Simulation summary

## AgCdF6 in P-1, no. 2
r2SCAN meta-GGA results
remark: Some of its fitted couplings may be false, so none of these values can be relied on
T_CW: -14 K

## LaCrTeO6 in P-31c
r2SCAN+U results
T_CW: -27 K

## CuCdPdO4 in Imma, no. 74
r2SCAN+U results
T_CW: -2.4 K

## Ca8Mn5Ti3O24 in P4/mmm, no. 123
r2SCAN meta-GGA results
T_CW: -352 K

## Sr2Co2P2N in C2/m, no. 12
r2SCAN meta-GGA results
remark: The state that began with all its spins parallel has moments of quite other sizes, and lies 22 meV per spin above this order in r2SCAN, which is far less than in the model. So its spins don't follow the model, and none of these values can be relied on
T_CW: -586 K

## FrCr3Se3 in P6_3/m, no. 176
r2SCAN meta-GGA results
T_CW: -1430 K
energy width of the spin-wave spectrum: 222 meV
lowest magnon propagation speed: 7.0 km/s

## C12H16N4NiO4S in C2/c, no. 15
r2SCAN+rVV10 results
T_CW: 0.090 K

## LiOsCl6 in C2/m, no. 12
r2SCAN+rVV10 results
T_CW: -179 K

## Y2ZrZn3 in P-3m1
r2SCAN meta-GGA results
T_CW: -215 K

## Sr2GdRuO6 in P21/c
r2SCAN meta-GGA results
T_CW: -110 K

## C3H10Mn2N2Se2 in Cmc2_1, no. 36
r2SCAN meta-GGA results
T_CW: -573 K

## Fe2O3 in Pna21
r2SCAN meta-GGA results
T_CW: -1470 K
expt.: Fe2O3 (hematite, R-3c): Curie-Weiss temperature -2000 K

## Rb3In3RuO8 in R-3m, no. 166
r2SCAN meta-GGA results
T_CW: -1.9 K

## MnGeTeO6 in P312, no. 149
r2SCAN+U results
T_CW: -21 K

## AgPtTeO6 in C2/c, no. 15
r2SCAN meta-GGA results
T_CW: -49 K

## K4VF6 in R-3c, no. 167
r2SCAN+U results
T_CW: -1.2 K